Simulation summary

[DFT (LDA)] cubic MgCr5Te8 (No. 216): cell volume = 1418 Å³, number of formula units Z = 4
[r2SCAN+rVV10] tetragonal K4Tc2OCl10 (No. 139): cell volume = 848.6 Å³, number of formula units Z = 2
[DFT-HSE06] hexagonal Ag7CuAl8O16 (No. 187): cell volume (32 atoms) = 348.8 Å³, volume per atom = 10.90 Å³
[r2SCAN+rVV10] rhombohedral K2Na2HgP2 (No. 166): cell volume (hexagonal axes, 21 atoms) = 641.1 Å³
[PET-OMat-S (machine-learned potential)] SmAsO4 (I41/a): cell volume (24 atoms) = 304.3 Å³
[r2SCAN+rVV10] monoclinic Ti3AuSb5 (No. 12): cell volume = 777.2 Å³, number of atoms in the cell = 36
[DFT-r2SCAN] pyrite-type GeN2 (Pa-3): cell volume = 102.4 Å³, number of formula units Z = 4, volume per atom = 8.530 Å³
[DFT-r2SCAN] Ho6OsAu2 (P-62m): cell volume (9 atoms) = 224.3 Å³
[WC] trigonal Na2PO8Cl (No. 143) (remark: doubtful: it relaxed to a cell whose proportions differ from the given one's by over 8%): cell volume (12 atoms) = 288.9 Å³
[DFT-r2SCAN] trigonal Hg2Mn4Se5Te (No. 156): cell volume = 335.4 Å³, number of formula units Z = 1
[r2SCAN+D3(BJ)] Nb2WSe6 (C2/m): cell volume = 392.1 Å³, number of atoms in the cell = 18, volume per atom = 21.78 Å³
[PBE+D3(BJ)] trigonal HfTe2 (No. 164): cell volume (Z = 1) = 85.65 Å³, volume per atom = 28.55 Å³
[SevenNet-0 (machine-learned potential)] hexagonal Mg3Ru2PtSn3 (No. 189): cell volume (Z = 1) = 162.2 Å³, volume per atom = 18.02 Å³
[DFT-PBE] monoclinic CoFe (No. 15): cell volume = 91.28 Å³, number of formula units Z = 4
[DFT-r2SCAN] rhombohedral Mg3InGaO6 (No. 160): cell volume (hexagonal axes) = 387.4 Å³, number of atoms in the cell = 33
[DFT-r2SCAN] orthorhombic MoPtGa (No. 65): cell volume (Z = 4) = 183.0 Å³, volume per atom = 15.25 Å³